Calculated properties

YAu6Al (C2/m)
functional: r2SCAN
N_4d(E_F) of Y in states/(eV·Y atom): 0.57
N_5d(E_F) of Au in states/(eV·Au atom): 0.073
N_3p(E_F) of Al in states/(eV·Al atom): 0.41

Ni2NbAl (P63/mmc, No. 194)
functional: r2SCAN
N_3d(E_F) of Ni in states/(eV·Ni atom): 0.51
N_4d(E_F) of Nb in states/(eV·Nb atom): 0.70
N_3p(E_F) of Al in states/(eV·Al atom): 0.25

YbNbF7 (P21/m)
functional: r2SCAN
N_5d(E_F) of Yb in states/(eV·Yb atom): 0.065
N_4f(E_F) of Yb in states/(eV·Yb atom): 3.76
N_4d(E_F) of Nb in states/(eV·Nb atom): 2.57
N_2p(E_F) of F in states/(eV·F atom): 0.11

SrCu2Si (R-3m)
functional: r2SCAN
N_4d(E_F) of Sr in states/(eV·Sr atom): 0.50
N_3d(E_F) of Cu in states/(eV·Cu atom): 0.066
N_3p(E_F) of Si in states/(eV·Si atom): 0.24

Ca2Ni3PdSn4 (P-4m2, No. 115)
functional: r2SCAN
N_3d(E_F) of Ca in states/(eV·Ca atom): 0.36
N_3d(E_F) of Ni in states/(eV·Ni atom): 0.54
N_4d(E_F) of Pd in states/(eV·Pd atom): 0.27
N_5s(E_F) of Sn in states/(eV·Sn atom): 0.037
N_5p(E_F) of Sn in states/(eV·Sn atom): 0.45

Ca2CuAuN (P21/m)
functional: r2SCAN
N_3d(E_F) of Ca in states/(eV·Ca atom): 0.32
N_3d(E_F) of Cu in states/(eV·Cu atom): 0.21
N_5d(E_F) of Au in states/(eV·Au atom): 0.047
N_2p(E_F) of N in states/(eV·N atom): 0.41

In2Ga5 (C2/m, No. 12)
functional: r2SCAN
N_5s(E_F) of In in states/(eV·In atom): 0.11
N_5p(E_F) of In in states/(eV·In atom): 0.28
N_4s(E_F) of Ga in states/(eV·Ga atom): 0.074
N_4p(E_F) of Ga in states/(eV·Ga atom): 0.25

Sr2Rh3PdSn4 (P-4m2)
functional: r2SCAN
N_4d(E_F) of Sr in states/(eV·Sr atom): 0.52
N_4d(E_F) of Rh in states/(eV·Rh atom): 0.78
N_4d(E_F) of Pd in states/(eV·Pd atom): 0.34
N_5s(E_F) of Sn in states/(eV·Sn atom): 0.067
N_5p(E_F) of Sn in states/(eV·Sn atom): 0.55

Ni4Au2Ge7 (C2/m, No. 12)
functional: r2SCAN
N_3d(E_F) of Ni in states/(eV·Ni atom): 0.33
N_5d(E_F) of Au in states/(eV·Au atom): 0.084
N_4s(E_F) of Ge in states/(eV·Ge atom): 0.064
N_4p(E_F) of Ge in states/(eV·Ge atom): 0.21

Ba2AuSn3 (Fmmm, No. 69)
functional: r2SCAN
N_5d(E_F) of Ba in states/(eV·Ba atom): 0.26
N_5d(E_F) of Au in states/(eV·Au atom): 0.034
N_5s(E_F) of Sn in states/(eV·Sn atom): 0.012
N_5p(E_F) of Sn in states/(eV·Sn atom): 0.20

Mg6Si2N (Fm-3m)
functional: r2SCAN
N_3p(E_F) of Si in states/(eV·Si atom): 1.25
N_2p(E_F) of N in states/(eV·N atom): 0.19

Mg4Pt2AgAu (R-3m, No. 166)
functional: r2SCAN
N_5d(E_F) of Pt in states/(eV·Pt atom): 0.21
N_4d(E_F) of Ag in states/(eV·Ag atom): 0.036
N_5d(E_F) of Au in states/(eV·Au atom): 0.055

CoGaSn2Te (P4/mmm, No. 123)
functional: r2SCAN
N_3d(E_F) of Co in states/(eV·Co atom): 0.22
N_4s(E_F) of Ga in states/(eV·Ga atom): 0.009
N_4p(E_F) of Ga in states/(eV·Ga atom): 0.092
N_5s(E_F) of Sn in states/(eV·Sn atom): 0.022
N_5p(E_F) of Sn in states/(eV·Sn atom): 0.068
N_5s(E_F) of Te in states/(eV·Te atom): 0.00

MgGaSn4 (P21/c, No. 14)
functional: r2SCAN
N_4s(E_F) of Ga in states/(eV·Ga atom): 0.11
N_4p(E_F) of Ga in states/(eV·Ga atom): 0.32
N_5s(E_F) of Sn in states/(eV·Sn atom): 0.074
N_5p(E_F) of Sn in states/(eV·Sn atom): 0.41

ZrBe (Cmcm, No. 63)
functional: r2SCAN
N_4d(E_F) of Zr in states/(eV·Zr atom): 0.95

EuMgCdTl (F-43m)
functional: r2SCAN
N_5d(E_F) of Eu in states/(eV·Eu atom): 0.45
N_4f(E_F) of Eu in states/(eV·Eu atom): 0.29
N_4d(E_F) of Cd in states/(eV·Cd atom): 0.006
N_6s(E_F) of Tl in states/(eV·Tl atom): 0.028
N_6p(E_F) of Tl in states/(eV·Tl atom): 0.41

FeNi5As (P4/mmm, No. 123)
functional: r2SCAN
N_3d(E_F) of Fe in states/(eV·Fe atom): 0.15
N_3d(E_F) of Ni in states/(eV·Ni atom): 0.31
N_4s(E_F) of As in states/(eV·As atom): 0.027
N_4p(E_F) of As in states/(eV·As atom): 0.20

SrCaAgSn (F-43m, No. 216)
functional: r2SCAN
N_4d(E_F) of Sr in states/(eV·Sr atom): 0.50
N_3d(E_F) of Ca in states/(eV·Ca atom): 0.44
N_4d(E_F) of Ag in states/(eV·Ag atom): 0.046
N_5s(E_F) of Sn in states/(eV·Sn atom): 0.014
N_5p(E_F) of Sn in states/(eV·Sn atom): 0.85

CeFe2P2 (I4/mmm, No. 139)
functional: r2SCAN
N_5d(E_F) of Ce in states/(eV·Ce atom): 0.20
N_4f(E_F) of Ce in states/(eV·Ce atom): 1.25
N_3d(E_F) of Fe in states/(eV·Fe atom): 0.39
N_3p(E_F) of P in states/(eV·P atom): 0.13

La2RuAgGa (P21/m, No. 11)
functional: r2SCAN
N_5d(E_F) of La in states/(eV·La atom): 0.63
N_4f(E_F) of La in states/(eV·La atom): 0.082
N_4d(E_F) of Ru in states/(eV·Ru atom): 0.43
N_4d(E_F) of Ag in states/(eV·Ag atom): 0.043
N_4s(E_F) of Ga in states/(eV·Ga atom): 0.044
N_4p(E_F) of Ga in states/(eV·Ga atom): 0.53

Ta4AlSiC2 (P-6m2, No. 187)
functional: r2SCAN
N_5d(E_F) of Ta in states/(eV·Ta atom): 0.43
N_3p(E_F) of Al in states/(eV·Al atom): 0.063
N_3p(E_F) of Si in states/(eV·Si atom): 0.30
N_2p(E_F) of C in states/(eV·C atom): 0.056

Ba2Pt4Ga3Sb (P-4m2, No. 115)
functional: r2SCAN
N_5d(E_F) of Ba in states/(eV·Ba atom): 0.30
N_5d(E_F) of Pt in states/(eV·Pt atom): 0.23
N_4s(E_F) of Ga in states/(eV·Ga atom): 0.088
N_4p(E_F) of Ga in states/(eV·Ga atom): 0.37
N_5s(E_F) of Sb in states/(eV·Sb atom): 0.030
N_5p(E_F) of Sb in states/(eV·Sb atom): 0.31

Rh4PdAl5 (P4/mmm, No. 123)
functional: r2SCAN
N_4d(E_F) of Rh in states/(eV·Rh atom): 0.29
N_4d(E_F) of Pd in states/(eV·Pd atom): 0.23
N_3p(E_F) of Al in states/(eV·Al atom): 0.14

V2B3 (Cmcm, No. 63)
functional: r2SCAN
N_3d(E_F) of V in states/(eV·V atom): 0.88
N_2p(E_F) of B in states/(eV·B atom): 0.051